Gd₂BaF₈ (C2/m, #12); r²SCAN; cell volume V (22 atoms): 319.7 Å³
Zn₆Cd₃BeS₁₀ (Pm, #6); GGA-PBEsol; unit-cell volume: 404.2 Å³; number of formula units Z: 1; volume per atom: 20.21 Å³
BiPO₂Se₂ (Cmmm, #65); GGA-PBE; unit cell volume (Z = 2): 235.4 Å³
Sr2FePuO6 (P21/c); r²SCAN+U; volume of the conventional unit cell (20 atoms): 271.8 Å³; volume per atom: 13.59 Å³